DFT results

Compound & Symmetry & Method & b-axis hole effective mass [m_0] & Hole effective mass along the c axis [m_0] & Hole eff. mass (a direction) [m_0] \\
\hline
Cs4H2BrF & Imma & r2SCAN+rVV10 & 5.9 & 35 & 44 \\